r²SCAN+U predicts that tetragonal scheelite BiVO<sub>4</sub> has a unit-cell volume of 305.0 Å³ and a number of formula units Z of 4. DFT (r2SCAN) gives hexagonal YPdAs in P6<sub>3</sub>mc a cell volume (Z = 2) of 119.5 Å³ and a volume per atom of 19.92 Å³. r²SCAN+rVV10 predicts that cubic Li<sub>3</sub>HgN in Pm-3m has a volume of the conventional unit cell of 65.15 Å³, a number of atoms in the cell of 5 and a volume per atom of 13.03 Å³. DFT (r2SCAN) gives HfZr3Si8 in Pm a volume of the conventional unit cell of 199.3 Å³ and a number of atoms in the cell of 12. DFT-PBEsol gives tetragonal Pb<sub>2</sub>ZrTiO<sub>6</sub> in P4mm a cell volume of 134.2 Å³ and a number of atoms in the cell of 10. r²SCAN+rVV10 predicts that orthorhombic ScAsTe in Pnma has a cell volume of 266.9 Å³, a number of atoms in the cell of 12 and a volume per atom of 22.24 Å³. DFT-PBEsol predicts that tetragonal GeSc<sub>2</sub>Se<sub>2</sub>Te<sub>2</sub> in I-4m2 has a cell volume V of 356.8 Å³, a number of formula units Z of 2 and a volume per atom of 25.49 Å³. DFT-PBEsol gives tetragonal BaGa<sub>3</sub>Mg in I4mm a cell volume V (Z = 2) of 233.9 Å³. r²SCAN+rVV10 predicts that orthorhombic ZrGe in Pnma has a unit-cell volume of 149.2 Å³ and a number of atoms in the cell of 8. DFT (r2SCAN) predicts that hexagonal WC in P6<sub>3</sub>mc has a conventional cell volume of 50.13 Å³ and a number of atoms in the cell of 4. MACE-MPA-0 (machine-learned potential) gives PdPt3Ni6 in Pm a volume of the conventional unit cell (Z = 1) of 130.0 Å³. DFT-PBEsol predicts that orthorhombic HfZrNi<sub>2</sub>Al<sub>2</sub> in Amm2 has a volume of the conventional unit cell of 554.1 Å³, a number of formula units Z of 6 and a volume per atom of 15.39 Å³. DFT-PBEsol predicts that Mn5Pb2Al in I4/mmm has a unit cell volume (16 atoms) of 247.0 Å³. DFT (r2SCAN) predicts that monoclinic GaAlBN<sub>3</sub> in P2<sub>1</sub> has a conventional cell volume of 478.6 Å³ and a number of formula units Z of 8. PBE+D3(BJ) predicts that hexagonal AlB<sub>5</sub>As<sub>6</sub> in P-6m2 has a unit cell volume of 229.1 Å³, a number of formula units Z of 1 and a volume per atom of 19.09 Å³. DFT-PBEsol gives rhombohedral TlScF<sub>6</sub> in R-3 (remark: doubtful: two programs disagree under PBEsol) a volume of the unit cell (hexagonal axes, Z = 3) of 392.7 Å³.